Computed values

[HSE06+SOC] wurtzite InN (P63mc): undoped Seebeck coefficient (600 K) = -468 μV/K, undoped Seebeck coefficient (900 K) = -299 μV/K
[DFT-HSE06] TlPbCeBr6 (P-31c): sizes of the largest moments within atomic spheres (Ce) = 0.99 μB
[DFT-r2SCAN] Sc4RhGa3 (Pmm2): plasma frequency = 3.09 eV, rms Fermi velocity = 3.39 ×10⁵ m/s, resistivity times mean free path = 19.8 ×10⁻¹⁶ Ω m², lowest plasma frequency = 1.51 eV, highest plasma frequency = 4.47 eV, resistivity times mean free path along best axis = 10.5 ×10⁻¹⁶ Ω m²
[HSE06+SOC] Pd(SO4)2 (C2/m), electrons: Seebeck coefficient at 600 K (doping 1e+18 per cm³) = -738 μV/K, Seebeck coefficient at 600 K (doping 1e+19 per cm³) = -539 μV/K, Seebeck coefficient at 600 K (doping 1e+20 per cm³) = -343 μV/K, Seebeck coefficient at 600 K (doping 1e+21 per cm³) = -158 μV/K
[DFT-r2SCAN] Mg3Mo2O8(SeO3) (P-1): energy above hull = 5 meV/atom, cohesive energy = 5.23 eV/atom, density = 4.20 g/cm³
[Boltzmann equation in r2SCAN] Cu3In2GaSe6 (C2): ratio of the best direction's lattice thermal conductivity to the worst's at 300 K by the Boltzmann equation in r2SCAN = 1.07, lattice thermal conductivity in its worst direction at 300 K by the Boltzmann equation in r2SCAN = 5.38 W/(m K), mean width of the phonons, as a share of their frequency, at 300 K by the Boltzmann equation in r2SCAN = 2.80 %, mean lattice thermal conductivity at 300 K by the Boltzmann equation in r2SCAN = 5.59 W/(m K)
[DFT-r2SCAN] Sr2Ag(PO4)2 (C2/m): electron effective mass = 3.60 m_e
[r2SCAN with HSE06 band edges] SrSiO3 (Pm-3m), substitutional Li impurity at the Sr site (LiSr) (remark: further charges may be stable): zero phonon line (electron capture at charge 0) = 4.08 eV, relaxation energy (electron capture at charge 0) = 1.03 eV, mean phonon energy (electron capture at charge 0) = 75 meV, lower bound on the Huang Rhys factor (electron capture at charge 0) = 13.7, classical barrier to nonradiative capture (electron capture at charge 0) = 2.25 eV, emission peak if radiative (electron capture at charge 0) = 3.05 eV
[vdW-DF3-opt1] VRh (P2/m): density of states within about 0.4 eV of the Fermi level = 0.820 states/eV per atom
[DFT-r2SCAN] Fe4CoRh (C2/m): log moment slope with log volume = 0.40, hydrostatic bulk modulus = 196 GPa
[DFT-r2SCAN] Ba2IrO4 (I4/mmm): states at Fermi level with spin-orbit coupling = 0.40 per eV per atom
[SevenNet-l3i5 (machine-learned potential)] Ba5SrO2Se4 (C2/m): lowest optical phonon at the zone centre (negative if imaginary) = 40.01 cm⁻¹
[r2SCAN+rVV10] melt-quenched amorphous hafnium zirconium lanthanum oxide (Zr/(Hf+Zr+La) = 0.39, La/(Hf+Zr+La) = 0.09) (remark: a learned potential made the glass): harmonic heat capacity (500 K) = 0.385 J/(g K), harmonic heat capacity (600 K) = 0.397 J/(g K)
[r2SCAN+rVV10] Ag4Se (P4/nmm): density = 9.21 g/cm³, energy above competing phases = 16 meV/atom, cohesive energy = 3.13 eV/atom, states at Fermi level = 0.14 per eV per atom
[OFR2] MnCo2Ge (Fm-3m), -0.8% uniaxial strain along [111]: density of states within about 0.2 eV of the Fermi level = 0.315 states/eV per atom, mean Fermi velocity = 5.150 10⁵ m/s, spin polarisation near the Fermi level = 97.78 %, largest spin moment on one atom = 3.072 μB, energy relative to the unstrained cell = 1.014 meV/atom, uniaxial stress, positive in tension = -3.025 GPa [experiment: unstrained MnCo2Ge (L21, Fm-3m): ordered moment 3.6 μB (for Mn)]
[DFT-r2SCAN] TaV2Co5 (I4/mmm): electrons per atom (filled shells, Ta 5d) = 4.2, band centre from the Fermi level (filled shells, Ta 5d) = -3.04 eV, electrons per atom (filled shells, V 3d) = 4.0, band centre from the Fermi level (filled shells, V 3d) = -1.97 eV, electrons per atom (filled shells, Co 3d) = 7.7, band centre from the Fermi level (filled shells, Co 3d) = -2.59 eV